Calculated properties

Q: What does DFT (r2SCAN) give for wurtzite GaAs?
A: The unit cell volume is 91.57 Å³ and the number of formula units Z is 2.

Task: estimate the r²SCAN+rVV10 result for rhombohedral CsGeCl3 [R3m].
Answer: cell volume (hexagonal axes, Z = 3) 461.4 Å³

Q: What does HSE03 give for YTiPt6 [No. 123]?
A: The unit cell volume is 127.9 Å³ and the number of formula units Z is 1.

Q: What does DFT (r2SCAN) give for Sr4Mg3Al5 [No. 194]?
A: The unit cell volume (24 atoms) is 630.5 Å³.

Task: estimate the PET-OMat-S (machine-learned potential) result for CsInMoS4 [No. 216].
Answer: unit-cell volume 1634 Å³, number of formula units Z 4 and volume per atom 58.34 Å³

Q: What does DFT (r2SCAN) give for ScHfN2 [No. 141]?
A: The volume of the conventional unit cell (Z = 4) is 182.9 Å³ and the volume per atom is 11.43 Å³.

Q: What does DFT-PBE give for In2PAs [No. 115]?
A: The conventional cell volume is 112.9 Å³ and the number of formula units Z is 1.

Q: What does SevenNet-0 (machine-learned potential) give for Sn [Fmmm]?
A: The unit cell volume is 111.7 Å³, the number of atoms in the cell is 4 and the volume per atom is 27.94 Å³.